orthorhombic potassium triiodide (KI3) in Pnma, element: K
functional: r2SCAN, harmonic, at constant volume
constant-volume heat capacity at 298 K (r2SCAN, harmonic approximation): 98.8 J/(mol K)